First-principles data

r2SCAN run on Pt2AgAu (P4mm) finished: smallest platinum–platinum separation d_min = 2.79 Å, smallest silver–silver separation d_min = 2.80 Å, smallest gold–gold separation d_min = 2.80 Å
r2SCAN+U+rVV10 run on RbMnSbCl6 (#149) finished: nearest-neighbour bond length d(Mn–Cl) = 2.55 Å, nearest-neighbour bond length d(Sb–Cl) = 2.66 Å, nearest-neighbour bond length d(Rb–Cl) = 3.24 Å
r2SCAN run on V4Ge2N (Pbam) finished: nearest-neighbour bond length d(V–N) = 1.98 Å, nearest-neighbour bond length d(V–Ge) = 2.51 Å
r2SCAN+rVV10 run on La4GeBiSe2 (#10) finished: nearest-neighbour bond length d(La–Ge) = 3.08 Å, nearest-neighbour bond length d(La–Se) = 3.09 Å, nearest-neighbour bond length d(La–Bi) = 3.20 Å
r2SCAN+rVV10 run on C8H8BrNO2 (#4) finished: nearest-neighbour bond length d(H–N) = 1.01 Å, nearest-neighbour bond length d(C–H) = 1.08 Å, nearest-neighbour bond length d(C–O) = 1.23 Å, nearest-neighbour bond length d(C–N) = 1.36 Å, smallest carbon–carbon separation d_min = 1.37 Å, nearest-neighbour bond length d(C–Br) = 1.90 Å
r2SCAN+rVV10 run on CuTa2S6 (#12) finished: nearest-neighbour bond length d(Cu–S) = 2.27 Å, nearest-neighbour bond length d(Ta–S) = 2.48 Å
r2SCAN run on Ag3Cl2F3 (#8) finished: nearest-neighbour bond length d(Ag–F) = 2.06 Å, nearest-neighbour bond length d(Ag–Cl) = 2.40 Å
r2SCAN+U run on Na2BiPuO6 (#146) finished: nearest-neighbour bond length d(Pu–O) = 2.01 Å, nearest-neighbour bond length d(Bi–O) = 2.27 Å, nearest-neighbour bond length d(Na–O) = 2.33 Å
r2SCAN run on RhPd4Au (#12) finished: smallest rhodium–rhodium separation d_min = 2.70 Å, smallest palladium–palladium separation d_min = 2.72 Å, nearest-neighbour bond length d(Pd–Au) = 2.77 Å
r2SCAN+U run on CaAgCu2F8 (#82) finished: nearest-neighbour bond length d(Cu–F) = 1.88 Å, nearest-neighbour bond length d(Ag–F) = 2.19 Å, nearest-neighbour bond length d(Ca–F) = 2.21 Å
r2SCAN run on Ba12Pd5In (#71) finished: smallest palladium–palladium separation d_min = 2.79 Å, nearest-neighbour bond length d(Ba–Pd) = 3.11 Å, nearest-neighbour bond length d(Ba–In) = 3.99 Å
r2SCAN run on AmMgH4 (#36) finished: nearest-neighbour bond length d(Mg–H) = 1.86 Å, nearest-neighbour bond length d(Am–H) = 2.33 Å
r2SCAN run on Rb3Pa2O5F2 (I4/mmm) finished: nearest-neighbour bond length d(Pa–O) = 2.20 Å, nearest-neighbour bond length d(Pa–F) = 2.36 Å, nearest-neighbour bond length d(Rb–F) = 2.80 Å, nearest-neighbour bond length d(Rb–O) = 3.03 Å
r2SCAN run on KLuTa6Cl18 (R3) finished: nearest-neighbour bond length d(Ta–Cl) = 2.45 Å, nearest-neighbour bond length d(Lu–Cl) = 2.58 Å, nearest-neighbour bond length d(K–Cl) = 3.46 Å
r2SCAN+rVV10 run on Sc4PI5 (#12) finished: nearest-neighbour bond length d(Sc–P) = 2.46 Å, nearest-neighbour bond length d(Sc–I) = 2.90 Å
r2SCAN run on Hf2ZrSe (#63) finished: nearest-neighbour bond length d(Hf–Se) = 2.73 Å, nearest-neighbour bond length d(Zr–Se) = 2.87 Å
r2SCAN+rVV10 run on DyTlPo2 (#166) finished: nearest-neighbour bond length d(Dy–Po) = 3.16 Å, nearest-neighbour bond length d(Tl–Po) = 3.47 Å
r2SCAN+rVV10 run on PrYb3S6 (#11) finished: nearest-neighbour bond length d(Yb–S) = 2.63 Å, nearest-neighbour bond length d(Pr–S) = 2.91 Å
r2SCAN+rVV10 run on Cd4TeSe2S (I-42m) finished: nearest-neighbour bond length d(Cd–S) = 2.54 Å, nearest-neighbour bond length d(Cd–Se) = 2.65 Å, nearest-neighbour bond length d(Cd–Te) = 2.80 Å
r2SCAN+rVV10 run on Ba3Pa2PuAs6 (#12) finished: nearest-neighbour bond length d(Pa–As) = 2.88 Å, nearest-neighbour bond length d(Pu–As) = 2.99 Å, nearest-neighbour bond length d(Ba–As) = 3.25 Å
r2SCAN+rVV10 run on C28H16Cd2N4O8 (#2) finished: nearest-neighbour bond length d(H–C) = 1.08 Å, nearest-neighbour bond length d(C–O) = 1.25 Å, nearest-neighbour bond length d(N–C) = 1.33 Å, smallest carbon–carbon separation d_min = 1.36 Å, nearest-neighbour bond length d(Cd–O) = 2.20 Å
r2SCAN run on YMgPdGa (#216) finished: nearest-neighbour bond length d(Mg–Pd) = 2.94 Å, nearest-neighbour bond length d(Y–Ga) = 2.94 Å, nearest-neighbour bond length d(Y–Pd) = 2.94 Å
r2SCAN+rVV10 run on Cs2PbI3Cl (#71) finished: nearest-neighbour bond length d(Pb–Cl) = 2.81 Å, nearest-neighbour bond length d(Pb–I) = 3.10 Å, nearest-neighbour bond length d(Cs–I) = 3.78 Å
r2SCAN+rVV10 run on C13H13AgN6O4 (P-1) finished: nearest-neighbour bond length d(N–H) = 1.02 Å, nearest-neighbour bond length d(C–H) = 1.08 Å, nearest-neighbour bond length d(O–N) = 1.24 Å, nearest-neighbour bond length d(C–N) = 1.30 Å, smallest carbon–carbon separation d_min = 1.38 Å, nearest-neighbour bond length d(Ag–N) = 2.22 Å